Compound & Space group & Theory & Unit-cell volume (Z = 1) [Å³] \\
\hline
Ga4P & P-43m & DFT (LDA) & 97.09 \\